Computed values

Crystal & Space group & Case & Method & Remark & Result \\
\hline
spinel-type MgAl2O4(001) with an Ir(001) overlayer & - & - & r2SCAN+rVV10 & this method failed a lab check: a work of adhesion's change between two substrates & work of separation W_sep 1.06 J/m²; W_adh (upper limit 2 × metal surface energy) 1.06 J/m²; contact angle 135 degrees \\
ordered Hf0.5Zr0.5O2 & Cmmm & iron atom occupying a hafnium lattice site (Fe_{Hf}) & HSE06 & further charges may be stable & E(+2/0) - E_VBM 0.37 eV; E_CBM - E(+2/0) 4.94 eV; E(0/-1) - E_VBM 0.54 eV; E_CBM - E(0/-1) 4.77 eV; E(-1/-2) - E_VBM 2.98 eV; E_CBM - E(-1/-2) 2.32 eV \\
O5Sc2Ti & Cmc21 & p-type transport & r2SCAN + SOC & - & thermopower S with 1e+18 carriers/cm³ at 300 K 628 uV/K; thermopower S with 1e+19 carriers/cm³ at 300 K 431 uV/K; thermopower S with 1e+20 carriers/cm³ at 300 K 243 uV/K; thermopower S with 1e+21 carriers/cm³ at 300 K 100 uV/K \\
O14ScSi4Y3 & P2 & temperature: 300 & r2SCAN & - & κL,c(300 K) from DFT (r2SCAN) + phonon BTE 6.90 W/m·K \\